{"compound": "γ-copper monoiodide", "method": "HSE06 with spin-orbit coupling where it matters, averaged at 300 K, over all directions", "direction-averaged hole mass from HSE06 [m_e]": 0.62, "expt.": "hole mass 1.4 m_e (from emission band temperature shift, exciton-electron collision emission)"}
{"compound": "ZnBeSi2N4", "space_group": "I-4, No. 82", "method": "HSE06 with spin-orbit coupling where it matters, averaged at 300 K, over all directions", "direction-averaged hole mass from HSE06 [m_e]": 2.24}